First-principles data

We ran derived from AMSET without the carriers' screening of phonons (r2SCAN's bands fitted to HSE06's, with spin-orbit coupling), and from the phonons' Boltzmann equation (r2SCAN) on SrTiN2 (space group P4/nmm) and found that its ZT_max (p-type, T = 900 K, κ_ph scaled from 300 K) is 0.497.